Computed values

Calculations on S on O's site in Tb2Ti2O5S2 in I4/mmm (site 2a at 0 0 0, in the growth that favours it most) with r2SCAN with HSE06 band edges yield a formation energy (EF = Eg/2) of 1.26 eV.

With r2SCAN with HSE06 band edges, we obtain for Y on Sr's site in SrYF5 in C2/c (in the growth that favours it most) a formation energy (EF = Eg/2) of -2.07 eV.